formula & symmetry & theory & remark & result \\
\hline
La5Ta2O12 & C2/m & DFT (r2SCAN) & - & unit cell volume 594.3 Å³; number of atoms in the cell 38 \\
Na₃SbS₄ & P-43m, no. 215 & PET-OMAD-S (machine-learned potential) & - & unit cell volume 228.9 Å³; number of formula units Z 1 \\
MnS₆F₂ & C2/m, no. 12 & r2SCAN+rVV10 & - & unit cell volume 332.8 Å³; number of formula units Z 2 \\
Al₂Co₂Ge & P-3m1, no. 164 & DFT-PBEsol & - & unit cell volume (Z = 1) 65.89 Å³ \\
RuTiP & P-62m, no. 189 & revPBE & - & unit cell volume 125.8 Å³; number of formula units Z 3; volume per atom 13.98 Å³ \\
Ta14NbSn & Cmmm & DFT (r2SCAN) & - & unit cell volume 582.4 Å³; number of formula units Z 2 \\
NiMnMg₆O₈ & P4/mmm, no. 123 & PBE+U & - & unit cell volume 157.0 Å³; number of atoms in the cell 16 \\
anti-Ruddlesden-Popper Ba₄Sb₂O & - & MACE-MPA-0 (machine-learned potential) & - & unit cell volume (14 atoms) 520.5 Å³ \\
Cu₃Mn & P4/mmm, no. 123 & PET-OMat-S (machine-learned potential) & not the ground state & unit cell volume 49.34 Å³; number of atoms in the cell 4 \\
MnZn2As2 & Pmmn & hybrid DFT (HSE06) & - & unit cell volume 208.8 Å³; number of atoms in the cell 10 \\
C16 FeZr₂ & - & DFT (r2SCAN) & - & unit cell volume (Z = 4) 228.1 Å³ \\
cubic perovskite RuSrO₃ & - & DFT-PBEsol & - & unit cell volume 59.87 Å³; number of formula units Z 1 \\
NbBSe & R-3m & rVV10 & - & unit cell volume (hexagonal axes) 278.2 Å³; number of atoms in the cell 18 \\
Zr₃Hf₂O₁₀ & R-3m, no. 166 & SevenNet-l3i5+D3(BJ) (machine-learned potential) & - & unit cell volume (hexagonal axes) 495.5 Å³; number of formula units Z 3 \\
Ga₃BN₂P₂ & P-4m2, no. 115 & DFT (r2SCAN) & - & unit cell volume (8 atoms) 107.3 Å³; volume per atom 13.42 Å³ \\
Ti₄Cu₃Li₂Na₃O₁₂ & C2/m, no. 12 & r2SCANh & - & unit cell volume 511.7 Å³; number of formula units Z 2; volume per atom 10.66 Å³ \\
alpha-quartz-type CO₂ & - & DFT (r2SCAN) & - & unit cell volume 64.06 Å³; number of formula units Z 3 \\
HfPt2S5Te & Cm & optB88-vdW & - & unit cell volume (18 atoms) 398.7 Å³; volume per atom 22.15 Å³ \\
chalcopyrite AgGaS2 & I-42d & PET-OMAD-S+D3(BJ) (machine-learned potential) & - & unit cell volume (Z = 4) 325.0 Å³ \\
GaZn₂AuBa & Imm2, no. 44 & MACE-MPA-0 (machine-learned potential) & - & unit cell volume 232.7 Å³; number of formula units Z 2 \\
Ru₂W₃Ta₂ & R-3m, no. 166 & DFT (LDA) & - & unit cell volume (hexagonal axes, 21 atoms) 320.2 Å³ \\
SnY₂ZnN₄ & I-42m, no. 121 & r2SCANh & - & unit cell volume 252.9 Å³; number of atoms in the cell 16; volume per atom 15.81 Å³ \\
Er₂OS₂ & P2₁/c, no. 14 & hybrid DFT (HSE06) & - & unit cell volume 372.4 Å³; number of atoms in the cell 20; volume per atom 18.62 Å³ \\
NiPtFe₂N & P4/mmm, no. 123 & DFT-PBEsol & - & unit cell volume 54.48 Å³; number of atoms in the cell 5 \\
AlZnYLa & Imm2, no. 44 & MACE-MPA-0 (machine-learned potential) & - & unit cell volume 201.9 Å³; number of formula units Z 2 \\
Pu₃CeK₄S₈ & R-3m, no. 166 & r2SCAN+rVV10 & - & unit cell volume (hexagonal axes) 1299 Å³; number of formula units Z 3 \\
Ni₄MnSi₅Ge & Cm, no. 8 & DFT-PBEsol & - & unit cell volume (Z = 2) 293.4 Å³; volume per atom 13.34 Å³ \\
HfSi₂GeO₈ & Cm, no. 8 & SevenNet-0 (machine-learned potential) & - & unit cell volume 261.9 Å³; number of formula units Z 2; volume per atom 10.91 Å³ \\
Si₂CGe & Pmn2₁, no. 31 & PBE+D3(BJ) & - & unit cell volume 124.0 Å³; number of atoms in the cell 8 \\
ZnCd₅Se₆ & P-3m1, no. 164 & DFT-PBEsol & - & unit cell volume (Z = 1) 258.3 Å³ \\
tetragonal Cu₃YBa₂O₆ & - & DFT (r2SCAN) & - & unit cell volume 176.2 Å³; number of formula units Z 1 \\
tetragonal perovskite TiPbO₃ & - & optB88-vdW & - & unit cell volume 64.53 Å³; number of formula units Z 1 \\